Simulation summary

We ran r²SCAN+rVV10 on Sn3S2Br2 (C2/m) and found that its magnetic moment is 0.00 μB/formula unit.
We ran GAM on AlFeCu2O4 (P-31m) (remark: another spin order may be lower) and found that its magnetic moment is 5.00 μB/formula unit.
We ran r²SCAN+U on Fe2SiO4F (C2/c) and found that its magnetic moment is 0.00 μB/formula unit.
We ran r²SCAN+rVV10 on InI2F (Cmcm) and found that its magnetic moment is 0.00 μB/formula unit.
When InVNbC (P63mc) is calculated with GGA-PBEsol, the magnetic moment is 0.00 μB/formula unit.
When praseodymium hexaboride (Pm-3m) is calculated with r²SCAN (remark: 4f moments left out), the magnetic moment is 0.00 μB/formula unit.
We ran r²SCAN on Ti8Ta2Rh (C2/m) and found that its magnetic moment is 0.00 μB/formula unit.
When MnLi3Sb2 (P-4m2) is calculated with r²SCAN, the magnetic moment is 4.00 μB/formula unit.
We ran WC on MnNi5Ga4 (P4/mmm) (remark: another spin order may be lower) and found that its magnetic moment is 4.29 μB/formula unit.
We ran r²SCAN+rVV10 on InGe2I4Cl (Fmm2) and found that its magnetic moment is 0.00 μB/formula unit.
When TlCdEu2 (Fm-3m) is calculated with r²SCAN, the magnetic moment is 0.00 μB/formula unit.
When MnCu3 (Cmmm) is calculated with PW91 (remark: not the ground state), the magnetic moment is 3.55 μB/formula unit.